ZnHfF6 in Fm-3m by PBEsol => static permittivity 6.4
cubic germanium(II) telluride, inner-shell 3d5/2 electrons of Te atoms by HSE06 => binding energy from the valence band top 569.58 eV
Pd3Ag2Sn in Cmmm by PBEsol => elastic Debye temperature 281.7 K
hafnium zirconate in Pc, Al-on-Zr substitution neighboring a Sc-on-Hf substitution, ordered alloy by r2SCAN (remark: the host may rearrange around Al_Zr–Sc_Hf(0); Al_Zr–Sc_Hf can rearrange into a lower defect) => binding energy (positive if they attract) (Al_Zr(0) + Sc_Hf(0) → Al_Zr–Sc_Hf(0)) 0.74 eV
Ca2Pt4Ge3Sb in P-4m2 by r2SCAN => energy of formation -0.79 eV/atom
Y2Au3Zn6 in P-62m by r2SCAN => nearest neighbours (Zn–Zn) 2.52 Å, nearest neighbours (Au–Zn) 2.54 Å, nearest neighbours (Y–Au) 3.10 Å
titanium(IV) telluride in R-3m by r2SCAN+D3(BJ) => density of states within about 0.4 eV of the Fermi level 0.457 states/eV per atom
Ni5Pt7 in Pmm2 by r2SCAN + SOC => magnetic hardness parameter 3.03, bound on the energy product 46 kJ/m³, spin magnetisation 0.48 T